Simulation summary

CoTa<sub>2</sub>S<sub>6</sub> in #6
functional: r2SCAN+rVV10
volume: 19 Å³/atom